Calculated properties

DFT-r2SCAN run on Sc2SrO4 [Cmcm], calculated at 300 K finished: median free path (heat carriers) = 32 nm, median speed (heat carriers) = 3.8 km/s, median lifetime (heat carriers) = 7.4 ps
r2SCAN+U run on CrMnLaSr3O8 [Amm2], calculated at 600 K finished: median free path (heat carriers) = 20 nm, median speed (heat carriers) = 3.5 km/s, median lifetime (heat carriers) = 5.4 ps